MgAg7 (Fm-3m) by DFT-r2SCAN => bulk elastic modulus 95 GPa
La5As4P (Immm) by r²SCAN+rVV10 => bulk elastic modulus 73 GPa